Computed values

Within DFT (LDA), Bi3Mg4K [R-3m] is found to have a unit cell volume (hexagonal axes, Z = 3) of 736.2 Å³.
BiSb3Te6 [Cm] was studied in SevenNet-0+D3(BJ) (machine-learned potential), where its unit-cell volume (20 atoms) equals 638.0 Å³.
SnCdLi2Se2Te2 [C2] was studied in SevenNet-0 (machine-learned potential), where its cell volume equals 478.7 Å³ and its number of atoms in the cell equals 16.
NbInS3 [P2_1/m] was studied in r2SCAN+D3(BJ), where its unit-cell volume (10 atoms) equals 195.9 Å³.
Within DFT-r2SCAN, ThPtO [P4/nmm] is found to have a unit cell volume (Z = 2) of 109.0 Å³.
Rh3Co4Ti [Pmm2] was studied in DFT-r2SCAN (remark: doubtful), where its unit cell volume equals 101.2 Å³, its number of atoms in the cell equals 8 and its volume per atom equals 12.64 Å³.
Al3Ta5C [P6_3/mcm] was studied in DFT-r2SCAN, where its unit-cell volume (18 atoms) equals 276.7 Å³.
Within r2SCAN+rVV10, Ge2BiSbTe5 [R3m] is found to have a conventional cell volume (hexagonal axes, Z = 3) of 840.1 Å³.
MnMo2Si [Fm-3m] was studied in DFT-PBEsol (remark: not the ground state), where its unit cell volume equals 216.1 Å³, its number of formula units Z equals 4 and its volume per atom equals 13.51 Å³.
Within DFT-r2SCAN, Mo3Te2O15 [Cc] is found to have a unit cell volume (80 atoms) of 979.2 Å³.
Ga2SrBa2 [Immm] was studied in DFT-r2SCAN, where its cell volume V (10 atoms) equals 361.4 Å³ and its volume per atom equals 36.14 Å³.
Within DFT-r2SCAN, ZnI2·H2O [P21] is found to have a cell volume (Z = 2) of 307.2 Å³.